Calculated properties

Formula; Symmetry; Method; Remark; Ratio of maximum to minimum directional lattice thermal conductivity at 300 K from the Boltzmann transport equation with r2SCAN+U; Lattice thermal conductivity along the least conductive direction at 300 K (BTE, r2SCAN+U) [W/(m K)]; κl,avg at T = 300 K from r²SCAN+U [W/(m K)]
ZnMn2O4; I41/amd; Boltzmann equation in r2SCAN+U; without scattering by spins; 1.64; 13.69; 19.51
copper titanate; P-1, triclinic; Boltzmann equation in r2SCAN+U; without scattering by spins; 2.18; 4.65; 8.05
NiMnP2O7; C2, monoclinic; Boltzmann equation in r2SCAN+U; without scattering by spins; 1.29; 1.96; 2.15
TaVO4; I41md, tetragonal; Boltzmann equation in r2SCAN+U; without scattering by spins; 1.05; 10.98; 11.34